Calculated properties

At the r²SCAN+rVV10+SOC level, Cu₂Y₂O₅ (space group C2/m) shows a unit cell volume of 215.7 Å³ and a number of atoms in the cell of 18.

According to DFT-r2SCAN, rock salt NbC has a unit cell volume of 90.02 Å³, a number of atoms in the cell of 8 and a volume per atom of 11.25 Å³.

According to DFT-r2SCAN, Zn2TeS (space group P-4m2) has a unit cell volume (4 atoms) of 94.62 Å³ and a volume per atom of 23.65 Å³.

At the PBE+U level, Co₂SbAsO₆ (space group Cmcm) shows a unit cell volume of 541.6 Å³ and a number of atoms in the cell of 40.